First-principles data

Crystal; Method; Remark; Result
cubic Cs2TeCl6(110) on an orthorhombic RbO(001) substrate; r²SCAN+rVV10; -; "interfacial work of separation 0.30 J/m^2; smallest cross-interface atomic separation 3.12 Å; interfacial dipole shift 3.75 eV"
W(110) deposited on Hf-terminated SrHfO3(010); r²SCAN+rVV10; this method failed a lab check: a work of adhesion's change between two substrates; "interfacial work of separation 1.81 J/m^2; adhesion energy W_ad (capped at twice the metal's surface energy) 1.81 J/m^2; equilibrium contact angle 122 degrees"
cubic PbS(110) on a monoclinic ScNbO4(110) substrate; r²SCAN+rVV10; -; "interfacial work of separation 0.56 J/m^2; smallest cross-interface atomic separation 2.37 Å; interfacial dipole shift 0.01 eV"
orthorhombic HfTe5(010) on a cubic SmRh(100) substrate; r²SCAN+rVV10; -; "interfacial work of separation 1.79 J/m^2; smallest cross-interface atomic separation 3.02 Å; work function of HfTe5 minus that of SmRh 1.18 eV"
F-43m VFeSb(110) on Pbam PbZrO3(001); r²SCAN+rVV10; -; "interfacial work of separation 1.67 J/m^2; smallest cross-interface atomic separation 1.92 Å; interfacial dipole shift 1.61 eV"
orthorhombic LaAsTe(101) on a tetragonal CuAlTe2(001) substrate; r²SCAN+rVV10; -; "interfacial work of separation 0.40 J/m^2; smallest cross-interface atomic separation 2.59 Å; interfacial dipole shift -1.06 eV"
tetragonal TiSb2(112) on a tetragonal TiAl(101) substrate, fit 3; r²SCAN+rVV10; -; "interfacial work of separation 2.53 J/m^2; smallest cross-interface atomic separation 2.70 Å; work function of TiSb2 minus that of TiAl 0.140 eV"
tetragonal MnGa(001) on an orthorhombic SrSnO3(010) substrate; r²SCAN+rVV10; this method failed a lab check: work of separation; interfacial work of separation 2.28 J/m^2
tetragonal Nb3Si2(100) on a hexagonal AlN(10-10) substrate; r²SCAN+rVV10; this method failed a lab check: work of separation; interfacial work of separation 2.51 J/m^2
P63/mmc Hf(0001) on P4/nmm ThOTe(001); r²SCAN+rVV10; this method failed a lab check: work of separation; interfacial work of separation 1.54 J/m^2
F-43m InAs(110) on Pnma GeS(100); r²SCAN+rVV10; -; "interfacial work of separation 0.32 J/m^2; smallest cross-interface atomic separation 3.11 Å; interfacial dipole shift -0.01 eV"
NiAl(110) deposited on Ti-terminated Ti2SC(0001); r²SCAN+rVV10; -; "interfacial work of separation 3.98 J/m^2; adhesion energy W_ad (capped at twice the metal's surface energy) 3.98 J/m^2; equilibrium contact angle 7 degrees; metal–substrate distance 2.31 Å"
Co(0001) deposited on PbWO4(101); r²SCAN+rVV10; this method failed a lab check: a work of adhesion's change between two substrates; "interfacial work of separation 0.680 J/m^2; adhesion energy W_ad (capped at twice the metal's surface energy) 0.679 J/m^2; equilibrium contact angle 137 degrees"
cubic SrTiO3(110) on a SiC(110) (F-43m) substrate; r²SCAN+rVV10; -; "interfacial work of separation 3.02 J/m^2; smallest cross-interface atomic separation 1.67 Å; interfacial dipole shift -1.38 eV"
orthorhombic BaI2(100) on a cubic KF(100) substrate; r²SCAN+rVV10; -; "interfacial work of separation 0.133 J/m^2; smallest cross-interface atomic separation 3.41 Å; interfacial dipole shift 0.222 eV"
orthorhombic Pt2Ge3(100) on a cubic PdAs2(110) substrate; r²SCAN+rVV10; -; "interfacial work of separation 2.12 J/m^2; smallest cross-interface atomic separation 2.43 Å; work function of Pt2Ge3 minus that of PdAs2 -0.18 eV"
tetragonal BaTiO3(110) on a monoclinic Pb2O3(100) substrate; r²SCAN+rVV10; -; "interfacial work of separation 0.85 J/m^2; smallest cross-interface atomic separation 2.56 Å; interfacial dipole shift -0.33 eV"
monoclinic As2Te3(100) on a cubic Sr3BiN(110) substrate; r²SCAN+rVV10; -; "interfacial work of separation 0.59 J/m^2; smallest cross-interface atomic separation 3.15 Å"
trigonal HfS2(0001) on a cubic GaSb(110) substrate; r²SCAN+rVV10; -; "interfacial work of separation 0.23 J/m^2; smallest cross-interface atomic separation 3.49 Å; interfacial dipole shift 0.70 eV"
monoclinic Cu6Sn5(100) on a cubic Sc4C3(110) substrate; r²SCAN+rVV10; this method failed a lab check: work of separation; interfacial work of separation 2.56 J/m^2
tetragonal Ni3P(110) on a rhombohedral GeTe(11-20) substrate; r²SCAN+rVV10; this method failed a lab check: work of separation; interfacial work of separation 1.45 J/m^2
cubic BaNbO3(100) on a monoclinic HfO2(111) substrate; r²SCAN+rVV10; this method failed a lab check: work of separation; interfacial work of separation 1.27 J/m^2
trigonal La2O2S(01-11) on an orthorhombic MgSiN2(100) substrate; r²SCAN+rVV10; -; "interfacial work of separation 1.45 J/m^2; smallest cross-interface atomic separation 1.66 Å; interfacial dipole shift -0.92 eV"
orthorhombic Y3Ge4(001) on a cubic GeTe(100) substrate; r²SCAN+rVV10; this method failed a lab check: work of separation; interfacial work of separation 1.23 J/m^2